First-principles data

Q: What does TASK give for GaSiP in Imm2?
A: The computed excess of the least direct gap over the band gap in TASK is 0.53 eV.